ordered AgGaSe0.5S0.5Te [C2], +1% biaxial strain parallel to (001)
functional: MACE-MPA-0 (machine-learned potential)
lowest optical phonon at the zone centre (negative if imaginary): 25.35 cm⁻¹

amorphous Se-As-Sb (37 at.% As and 8 at.% Sb, balance Se)
functional: HSE06
remark: a learned potential made the glass
calculated gap without tail states: 2.017 eV

ScPd4In3 [I4/mmm]
functional: r2SCAN
mean Bader charge (Sc): 1.64 e
mean Bader charge (Pd): -0.79 e
mean Bader charge (In): 0.51 e

C12H24Br2CaN6O7 [C2]
functional: r2SCAN+rVV10
mean electron mass: 2.10 electron masses